DFT results

compound & symmetry & theory & cell volume V [Å³] & number of atoms in the cell & volume per atom [Å³] \\
\hline
TiTa2Si2C5 & P3m1 & PET-MAD-S 1.6 (machine-learned potential) & 123.6 & 10 & 12.36 \\